Crystal, Space group, Theory, Result
Ir₂InScSr₃Ba₃O₁₂, "R32, No. 155", r2SCAN, cell volume (hexagonal axes) 979.4 Å³; number of atoms in the cell 66
NiTe, "R3m, No. 160", r2SCAN, cell volume (hexagonal axes) 344.4 Å³; number of formula units Z 9; volume per atom 19.13 Å³
InLi₂Gd₂, "P4/mbm, No. 127", HSE06, cell volume 244.8 Å³; number of formula units Z 2; volume per atom 24.48 Å³
La₄SbP₂S, "P2/m, No. 10", LDA, cell volume (Z = 1) 220.2 Å³
Ga₂TeSe, "P6̄m2, No. 187", HSE06+D3, cell volume 447.6 Å³; number of atoms in the cell 16
Cu₂FeO₅B, "P2₁/c, No. 14", r2SCAN+U, cell volume 355.0 Å³; number of atoms in the cell 36; volume per atom 9.860 Å³
TaCu₃Se₄, "P4̄3m, No. 215", PBE, cell volume (Z = 1) 189.3 Å³; volume per atom 23.67 Å³
AlTcHf₂, "P4/mmm, No. 123", r2SCAN, cell volume 71.56 Å³; number of atoms in the cell 4
Ga3AlN2P2, Cmm2, PET-OMat-S (machine-learned potential), cell volume 251.7 Å³; number of formula units Z 2; volume per atom 15.73 Å³
PbBi₂SrO₆, "R3, No. 146", PBEsol, "cell volume (hexagonal axes, Z = 3) 483.9 Å³"
cristobalite-type BPO₄, -, PBE+D3(BJ), cell volume 127.5 Å³; number of atoms in the cell 12
Al₅AgY₃, "P6̄2m, No. 189", PBEsol, cell volume (Z = 1) 184.7 Å³; volume per atom 20.52 Å³